Simulation summary

mTASK predicts that a (001) slab of BaIn (Cmcm) (8.2 Å slab) has a work function of 1.8 eV.
DFT-r2SCAN predicts that Ca3Pd7Si4 (C2/m) has a resistivity times mean free path along worst axis of 30.6 ×10⁻¹⁶ Ω m².
DFT-PBEsol gives BaSrZr3O8 (Cm) a bulk modulus of 110 GPa.
DFT (LDA) predicts that Mo4ZnGaC2 (P-6m2) has a density of states within about 0.2 eV of the Fermi level of 0.514 states/eV per atom.
DFT-PBEsol predicts that In2SSe2 (Imm2) has a bulk modulus of 24 GPa.
DFT-r2SCAN predicts that Ni3Si (Pm-3m) has a cohesive energy of 5.08 eV per atom.
DFT-r2SCAN gives CaYIrRh3 (R3m) (shear strain of +1.2% between the [0001] and [1-100] directions) a lowest optical phonon at the zone centre (negative if imaginary) of 85.00 cm⁻¹.
DFT-PBEsol predicts that Gd3RbTl2S6 (C2/m) has a lowest optical phonon at the zone centre (negative if imaginary) of 24.26 cm⁻¹.